First-principles data

Crystal  Symmetry  Functional  Result
LaRhCuP2  I-4m2  r²SCAN  reflectivity at 450 nm 44 %; reflectivity at 550 nm 51 %; reflectivity at 633 nm 52 %; reflectivity at 650 nm 52 %
Sc₂In₃  Fdd2, #43  r²SCAN  shear modulus G 34.5 GPa; modulus of elasticity in tension 89.0 GPa; Poisson ratio 0.29; mass density 6.29 g/cm³; hydrostatic bulk modulus 70.2 GPa; universal anisotropy index A^U 0.57
LiCeIrH₆  F-43m, #216  r²SCAN  magnitude of the spin contribution to the cerium magnetic moment in the presence of SOC 1.07 μ_B
MgCdS2  P-4m2  DD-RSH-CAM  calculated E_g^dir 3.906 eV